DFT results

Compound	Space group	Functional	Electron complexity factor (HSE06)	Effective mass m* of electrons along the axis of smallest mass from the HSE06 hybrid functional [mₑ]	HSE06 electron effective mass along the heaviest direction [mₑ]	HSE06 minimum direct CB1–CB2 splitting near the CBM [eV]	Assured Fermi surface complexity factor for electrons from HSE06	Assured electron density-of-states effective mass (HSE06) [mₑ]
ordered SrGe0.25Si0.75O4H2	P1, No. 1	HSE06	1	0.46	0.52	1.91	1	0.47